Computed values

According to DFT (r2SCAN), Ba4Sr2Ca3 (C2/m) has a unit cell volume (18 atoms) of 1008 Å³ and a volume per atom of 56.01 Å³.